Th₆Mg₂₃ (Fm3̄m)
functional: r2SCAN
Th-projected mean phonon frequency: 64 1/cm
Mg-projected mean phonon frequency: 196 1/cm

CaVP₄O₁₂ (C2/c)
functional: r2SCAN+U
Ca-projected mean phonon frequency: 228 1/cm
V-projected mean phonon frequency: 256 1/cm
P-projected mean phonon frequency: 642 1/cm
O-projected mean phonon frequency: 528 1/cm

NASICON-type LiTi₂(PO₄)₃
functional: r2SCAN
Li-projected mean phonon frequency: 186 1/cm
Ti-projected mean phonon frequency: 329 1/cm
P-projected mean phonon frequency: 643 1/cm
O-projected mean phonon frequency: 507 1/cm

Sr3Bi2Se6 (R-3m)
functional: r2SCAN+rVV10
Sr-projected mean phonon frequency: 122 1/cm
Bi-projected mean phonon frequency: 70 1/cm
Se-projected mean phonon frequency: 122 1/cm

CaNbF6 (C2/m)
functional: r2SCAN
Ca-projected mean phonon frequency: 237 1/cm
Nb-projected mean phonon frequency: 256 1/cm
F-projected mean phonon frequency: 238 1/cm

Fe₃TiO₆ (P1)
functional: r2SCAN+U
Fe-projected mean phonon frequency: 228 1/cm
Ti-projected mean phonon frequency: 307 1/cm
O-projected mean phonon frequency: 430 1/cm

GdRh3C (Pm-3m)
functional: r2SCAN
arithmetic mean of the phonon frequencies: 193 1/cm
equivalent Debye temperature for the first phonon frequency moment: 370 K
largest gap in the vibrational density of states (VDOS): 0 1/cm
vibrational energy at 0 K: 35.8 meV/atom
specific heat cv at 298 K: 0.237 J/g·K

Sr3SiO5 (P4/ncc)
functional: r2SCAN
Sr-projected mean phonon frequency: 139 1/cm
Si-projected mean phonon frequency: 592 1/cm
O-projected mean phonon frequency: 409 1/cm

Fe(SeO4)F (P-1)
functional: r2SCAN+U
Fe-projected mean phonon frequency: 252 1/cm
Se-projected mean phonon frequency: 340 1/cm
O-projected mean phonon frequency: 454 1/cm
F-projected mean phonon frequency: 300 1/cm

Ba₃MgMo₂O₉ (C2)
functional: r2SCAN+U
Ba-projected mean phonon frequency: 110 1/cm
Mg-projected mean phonon frequency: 299 1/cm
Mo-projected mean phonon frequency: 260 1/cm
O-projected mean phonon frequency: 394 1/cm

Ca₆ZrO₈ (Fm3̄m)
functional: r2SCAN
Ca-projected mean phonon frequency: 233 1/cm
Zr-projected mean phonon frequency: 236 1/cm
O-projected mean phonon frequency: 377 1/cm

Y₃VO₆ (R3̄)
functional: r2SCAN+U
Y-projected mean phonon frequency: 199 1/cm
V-projected mean phonon frequency: 287 1/cm
O-projected mean phonon frequency: 401 1/cm